* Mg₂NF (100) covered by TiAl (101): r2SCAN+rVV10 (remark: this method failed a lab check: work of separation) interface separation energy 1.31 J/m²